Computed values

compound & space group & method & Cv (T = 50 K) [J/(mol K)] & Cv (T = 100 K) [J/(mol K)] & Cv (T = 200 K) [J/(mol K)] & Cv (T = 298 K) [J/(mol K)] & Cv (T = 600 K) [J/(mol K)] & Cv (T = 1000 K) [J/(mol K)] & experimental value \\
\hline
Na3LiP2O7 & C2221 & DFT-r2SCAN & 42 & 104 & 181 & 225 & 286 & 308 & - \\
TiIn$_{3}$Y$_{3}$S$_{8}$ & R$\bar{3}$m & r2SCAN+rVV10 & 118 & 231 & 324 & 350 & 368 & 372 & - \\
Sr$_{6}$TeSe$_{3}$S$_{2}$ & C2/m & r2SCAN+rVV10 & 120 & 224 & 277 & 289 & 296 & 299 & - \\
DyFeO3 & Pnma & r2SCAN+U & 15.0 & 40.0 & 79.5 & 99.0 & 117.0 & 122.0 & - \\
Cu3NbSe2S2 & Cmm2 & DFT-r2SCAN & 56.8 & 118.4 & 168.0 & 184.0 & 195.2 & 198.4 & - \\
beta-hafnium molybdate (HfMo2O8) & C2/c & DFT-r2SCAN & 34 & 86 & 157 & 198 & 248 & 264 & - \\
alpha-BBO (BBO) (BaB2O4) & - & DFT-r2SCAN & 28.7 & 56.0 & 85.4 & 106.4 & 143.5 & 161.0 & BaB2O4 (β, R3c): heat capacity 109 J/(mol K) (single crystal, 298 K) \\
Ni & Fm-3m & DFT-r2SCAN & 3.4 & 12.6 & 20.6 & 22.8 & 24.4 & 24.7 & heat capacity 26 J/(mol K) (300 K, bulk) \\
Ga$_{4}$Fe$_{3}$ & C2/m & DFT-r2SCAN & 44.1 & 105.0 & 151.2 & 163.1 & 171.5 & 173.6 & - \\
V$_{2}$Cr$_{2}$MgS$_{8}$ & Imm2 & DFT-r2SCAN & 48 & 142 & 250 & 286 & 315 & 321 & - \\
Sr2LuIrO6 & P21/c & DFT-r2SCAN & 45 & 104 & 173 & 205 & 236 & 244 & - \\
CaB4O7 & Pmn21 & DFT-r2SCAN & 11 & 40 & 98 & 150 & 238 & 274 & CaB4O7 (P21/c): heat capacity 157.9 J/(mol K) (298 K) \\
Cs$_{2}$SnN$_{6}$H$_{12}$ & P$\bar{3}$ & r2SCAN+rVV10 & 67 & 124 & 218 & 279 & 361 & 414 & - \\
Zn$_{2}$CuSr$_{2}$P$_{3}$ & P6$_{3}$/mmc & DFT-r2SCAN & 54.4 & 121.6 & 172.0 & 185.6 & 196.0 & 198.4 & - \\
SnMnCu$_{2}$Te$_{2}$Se$_{2}$ & C2 & r2SCAN+rVV10 & 82.4 & 145.6 & 182.4 & 192.0 & 197.6 & 199.2 & - \\
SnBa$_{2}$S$_{4}$ & P2$_{1}$/c & r2SCAN+rVV10 & 65.8 & 114.1 & 151.2 & 163.1 & 171.5 & 173.6 & - \\